DFT results

## Sr3Au4Bi2 (#12)
r2SCAN+rVV10 results
worst-axis ρ_0λ: 459 ×10⁻¹⁶ Ω m²

## Eu3Rh8B6 (Fmmm)
r2SCAN meta-GGA results
worst-axis ρ_0λ: 27.8 ×10⁻¹⁶ Ω m²
spin polarisation of the current: -38 %

## La3Ni4Ge2 (#12)
r2SCAN meta-GGA results
worst-axis ρ_0λ: 45.8 ×10⁻¹⁶ Ω m²

## TiMoS3 (#11)
r2SCAN meta-GGA results
worst-axis ρ_0λ: 43.5 ×10⁻¹⁶ Ω m²